Compound & Symmetry & Method & Result \\
\hline
yttrium cobalt selenide (Y2Co2Se5) & P-1 & r²SCAN+rVV10 & conventional cell volume 882.4 Å³; number of formula units Z 4 \\
Sr2MgSi2 & P4/mbm & r2SCAN meta-GGA & conventional cell volume 270.7 Å³; number of formula units Z 2 \\
calcium iron technetium oxide (Ca2FeTcO6) & P21/c & r2SCAN meta-GGA & conventional cell volume 224.4 Å³; number of formula units Z 2; volume per atom 11.22 Å³ \\
rubidium tin zinc telluride (Rb2SnZn2Te4) & C2/m & r2SCAN meta-GGA & conventional cell volume (18 atoms) 621.6 Å³; volume per atom 34.54 Å³ \\
Ba3I5Cl & Imm2 & r²SCAN+rVV10 & conventional cell volume (Z = 2) 801.4 Å³ \\
ZnPd7Se16O40 & P-1 & HSE06+D3 & conventional cell volume (64 atoms) 913.9 Å³ \\
ordered CdBr0.5Cl1.5 & Pm & r²SCAN+rVV10 & conventional cell volume (6 atoms) 154.9 Å³; volume per atom 25.81 Å³ \\
K2MgGeSeS3 & Cm & GGA-PBEsol & conventional cell volume 384.3 Å³; number of atoms in the cell 16 \\